According to OFR2, fct PtCo (remark: not the ground state) has a magnetic moment of 0.00 μB/formula unit.

According to r²SCAN, Ru2Cu3 in I4/mmm has a magnetic moment of 0.00 μB/formula unit.